Q: What does r2SCAN give for monoclinic Gd2O3 (C2/m)?
A: The cell volume (Z = 6) is 433.8 Å³.

Task: estimate the r2SCAN result for La2URu2 (C2/c).
Answer: cell volume (20 atoms) 502.0 Å³

Q: What does SCAN give for rock-salt GeTe?
A: The cell volume is 209.9 Å³, the number of atoms in the cell is 8 and the volume per atom is 26.23 Å³.

Q: What does vdW-DF2 give for Be3Cd3SeTe5 (P3m1)?
A: The cell volume is 364.7 Å³, the number of atoms in the cell is 12 and the volume per atom is 30.39 Å³.

Task: estimate the LDA result for the indium aluminum oxide InAlO3 (R32).
Answer: cell volume (hexagonal axes, 30 atoms) 311.1 Å³

Q: What does PBE give for the nickel aluminum boride NiAl2B6 (R-3m)?
A: The cell volume (hexagonal axes) is 225.6 Å³ and the number of atoms in the cell is 27.

Q: What does PBEsol give for the manganese iron arsenide MnFeAs (P4/nmm)?
A: The cell volume (Z = 2) is 77.14 Å³.

Q: What does MACE-MPA-0+D3(BJ) (machine-learned potential) give for Sr2ScNbO6 (Pmm2)?
A: The cell volume is 136.4 Å³, the number of formula units Z is 1 and the volume per atom is 13.64 Å³.

Q: What does HSEsol give for the potassium magnesium thallium antimonide KMgTlSb2 (I-4m2)?
A: The cell volume is 319.9 Å³ and the number of formula units Z is 2.

Q: What does B3LYP give for Sn12Ge11TeO48 (P2/m)?
A: The cell volume is 800.6 Å³ and the number of formula units Z is 1.

Q: What does BEEF-vdW give for the gold silicide Au7Si2 (P-3m1)?
A: The cell volume (Z = 1) is 163.8 Å³.

Q: What does rev-vdW-DF2 give for Si24PoSe47 (P1)?
A: The cell volume (Z = 1) is 2017 Å³.